Calculated properties

MgIn2Te4 in #166, wavelength: 850, thickness: 1500, diameter: 30, bias: 3, gap: HSE06, bands: hse06 by AMSET (on HSE06's bands) => μe in the photodiode 525.7 cm²/Vs, photodiode hole mobility μh 26.8 cm²/Vs